crystal	symmetry	functional	result
Sc8HfZr2	#12	r2SCAN	C44 41.3 GPa; C55 20.7 GPa; C66 43.7 GPa; C15 -9.0 GPa; C25 -0.8 GPa; C35 9.0 GPa
Sr2FeScO5	#36	r²SCAN+U	theoretical min. direct gap 3.11 eV